formula, space group, system, functional, remark, result
ordered TiTa0.5Nb0.5, #123, -, DFT (r2SCAN), -, electronic DOS at the Fermi energy 1.18 per eV per atom
Cs3Tl3VBr8, #166, -, r2SCAN+U+rVV10, -, m_e* 0.61 m_e
Ti2Pt2GeSi, #160, -, SevenNet-0 (machine-learned potential), -, softest optical mode frequency at q = 0 (negative if unstable) 42.95 1/cm
ScPt2Cu, #139, -, PET-MAD-S 1.6 (machine-learned potential), -, softest optical mode frequency at q = 0 (negative if unstable) 99.67 1/cm
RbInMo2O8, #164, -, G0W0 with the Bethe-Salpeter equation (from r2SCAN), -, computed optical energy gap from BSE on top of G0W0 4.44 eV; energy of the lowest-lying direct excitonic state at the G₀W₀+BSE level 4.45 eV; computed binding energy of the exciton associated with the optical gap 2.50 eV
Cu3NiTe8, P-3m1, -, r2SCAN+rVV10, -, formation energy per atom -0.06 eV per atom
SrGa, #63, -, DFT (r2SCAN), -, nearest-neighbour Ga–Ga distance 2.56 Å; minimum strontium–gallium bond distance d_min 3.34 Å
BaSrMgSb2, Cmc21, -, r2SCAN+rVV10 and r2SCAN, -, Fröhlich coupling constant α for electrons 0.843; conduction-band polaron binding energy 16 meV; electron polaron effective mass 0.36 m_e; α_h 0.948; E_bind of the hole polaron 18 meV; hole effective mass including the polaron correction 0.48 m_e
Sc3Zr3RhTe2, #189, -, DFT (r2SCAN), -, average QTAIM charge of Sc 1.36 e; average QTAIM charge of Zr 0.72 e; average QTAIM charge of Rh -2.58 e; average QTAIM charge of Te -1.82 e
BiScO3, Pnma, -, DFT (r2SCAN), -, B_0 98 GPa
Ba2Pd4ZnGe3, #115, -, DFT (r2SCAN), -, R(450 nm) 39 %; R(550 nm) 61 %; R(633 nm) 61 %; R(650 nm) 61 %
Cs2TeO3, #164, -, DFT (r2SCAN), -, B_0 21 GPa
marcasite-type FeSe2, #58, "(101) facet, spin polarisation off", DFT (r2SCAN), -, valence band maximum below the vacuum level 4.96 eV
K4Na2Li2Te3Se, #42, -, DFT (r2SCAN), doubtful, harmonic mean of the directional hole effective masses 0.814 m_e
RaMnOsO6, C2, -, r2SCAN+U, -, minimum osmium–oxygen bond distance d_min 1.88 Å; minimum manganese–oxygen bond distance d_min 1.89 Å; minimum radium–oxygen bond distance d_min 2.73 Å
BeP2, #15, -, r2SCAN + SOC, "The undoped crystal's own electrons and holes change the coefficient by 10 μV/K or more up to 10¹⁸ per cm³ at 900 K, and the second set's often at heavier doping and lower temperature too. Those values hang on the gap, and on giving electrons and holes the same relaxation time. r2SCAN usually makes a gap too narrow. HSE06 gives these bands a gap of 1.53 eV", intrinsic thermopower at 600 K 55 uV/K; intrinsic thermopower at 900 K 45 uV/K